Crystal & Space group & System & Theory & Remark & Result \\
\hline
HfPdSb & Pnma & isolated Pt solute atom & DFT (r2SCAN) & it replaces Sb; with a chemical potential of -0.64 eV for the replaced atom & solution energy E$_{sol}$ (elemental solute reference) -1.71 eV \\
Y$_{2}$NiTiO$_{6}$ & R3 & - & hybrid DFT (HSE06) & - & magnitude of the largest Ni magnetic moment within atomic spheres 1.70 Bohr magnetons \\
monoclinic yttrium oxide hydroxide(10$\bar{1}$) & - & top layer H, then O, from the bulk band edges & hybrid DFT (HSE06) & - & surface electron affinity χ 0.65 eV \\
Sc$_{6}$Sn$_{2}$O & Fm$\bar{3}$m & - & DFT (r2SCAN) & - & Re(ε) at 633 nm 5.6; imaginary part of the dielectric constant at a wavelength of 633 nm 11 \\
MgZrPdGa & F$\bar{4}$3m & - & OFR2 & - & average volume per atom 17.3 Å^3/atom \\
LaGe & Cmcm & - & DFT (r2SCAN) & - & maximum ρλ over the transport axes 27.9 ×10⁻¹⁶ Ω m² \\
KCuO$_{2}$(010) [Cmcm]/SrS(100) [Fm$\bar{3}$m] heterojunction & - & - & r2SCAN+rVV10 with HSE06 band edges & - & VBM of KCuO$_{2}$ relative to SrS -0.445 eV; CBM of KCuO$_{2}$ relative to SrS -0.919 eV \\
PdMgF6 & R-3 & - & optB88-vdW & - & computed bandgap energy 1.79 eV \\
Cu$_{2}$Ge & P$\bar{6}$2m & - & DFT (r2SCAN) & - & Re(ε) at 633 nm -4.8; imaginary part of the dielectric constant at a wavelength of 633 nm 19 \\
InSiTe$_{3}$ & P$\bar{3}$1m & F dopant on a Te site, optimal growth conditions for forming the defect & r2SCAN+rVV10 with HSE06 band edges & further charges may be stable & formation energy in the +1 charge state with the Fermi level at the valence band maximum 0.34 eV; formation energy in the 0 charge state with the Fermi level at the valence band maximum 1.28 eV; formation energy in the -1 charge state with the Fermi level at the valence band maximum 2.91 eV \\
Sr2TeS & P63/mmc & - & r2SCAN+rVV10 & - & mean Bader charge on strontium atoms 1.50 e; mean Bader charge on tellurium atoms -1.45 e; mean Bader charge on sulfur atoms -1.54 e \\
KNaCmTaO$_{5}$ & P4/nmm & - & DFT (r2SCAN) & - & in-plane (ab) electron effective mass 0.85 mₑ; electron effective mass along the c axis 2.3 mₑ \\
SrMg$_{6}$Al$_{2}$ & P4/mmm & (001) in-plane biaxial strain of +1.5%, no out-of-plane cell relaxation & DFT-PBEsol & doubtful & electronic density of states near the Fermi level (within about 0.2 eV) 0.399 states/eV per atom \\
L12 Pt$_{3}$Ag & - & uniaxial strain ε = +0.75% along [111] & M11-L & - & ⟨v$_{F}$⟩ 4.326 10⁵ m/s \\
LaRhIr2B2 & Cmmm & - & DFT (r2SCAN) & - & DOS at E$_{F}$ 0.36 per eV per atom \\
K$_{2}$VO$_{2}$F$_{3}$ & Pnma & - & DFT (r2SCAN) & - & vanadium electric field gradient (V$_{zz}$) -5.62 ×10²¹ V/m²; V quadrupolar asymmetry parameter η$_{Q}$ 0.21; modulus of the vanadium nuclear quadrupole coupling e²Qq/h 7.07 MHz; highest V NQR frequency 1.51 MHz; oxygen electric field gradient (V$_{zz}$) 4.05 ×10²¹ V/m²; O quadrupolar asymmetry parameter η$_{Q}$ 0.83 \\